First-principles data

## TlCuHfS3 (Cmcm), temperature: 900, carriers: electrons, doping: 19
r2SCAN's bands with HSE06's correction to the gap (with spin-orbit coupling) results
calculated E<sub>gap</sub> with SO coupling: 1.73 eV

## Ag2B2SeTe3 (C2), +3% biaxial strain in the (001) plane
DFT (LDA) results
calculated energy band gap: 0.85 eV

## Cs<sub>3</sub>Rb<sub>4</sub>NaCl<sub>8</sub> (R-3m, #166)
r2SCAN+rVV10 results
electron band mass: 0.45 m0

## D019 YAl<sub>3</sub>
DFT (r2SCAN) results
Im ε<sub>inter</sub> at ħω = 0.5 eV: 48
Im ε<sub>inter</sub> at ħω = 0.75 eV: 26
Im ε<sub>inter</sub> at ħω = 1 eV: 29
Im ε<sub>inter</sub> at ħω = 1.25 eV: 34
Im ε<sub>inter</sub> at ħω = 1.5 eV: 30
Im ε<sub>inter</sub> at ħω = 2 eV: 28

## Lu<sub>5</sub>Ga<sub>3</sub>O (I4/mcm, #140)
DFT (r2SCAN) results
Im ε<sub>inter</sub> at ħω = 0.5 eV: 17
Im ε<sub>inter</sub> at ħω = 0.75 eV: 35
Im ε<sub>inter</sub> at ħω = 1 eV: 44
Im ε<sub>inter</sub> at ħω = 1.25 eV: 42
Im ε<sub>inter</sub> at ħω = 1.5 eV: 36
Im ε<sub>inter</sub> at ħω = 2 eV: 17

## YInSe<sub>3</sub> (P2<sub>1</sub>/m, #11)
r2SCAN+rVV10 results
electron band mass: 0.55 m0

## CuP<sub>10</sub> (P-1, #2), neutral Cu vacancy defect (VCu), Cu-rich chemical potentials, position 2i, (x, y, z) = (0.23, 0.82, 0.75)
r2SCAN+rVV10 results
unrelaxed formation energy E<sub>f</sub>: 1.67 eV

## YBi2WO8 (Cmmm)
DFT (r2SCAN) results
shear modulus G: 53.0 GPa
elastic modulus (E): 141 GPa
Poisson coefficient: 0.34
theoretical density: 7.79 g/cm3
bulk modulus of elasticity: 140 GPa
universal elastic anisotropy (A<sub>U</sub>): 3.0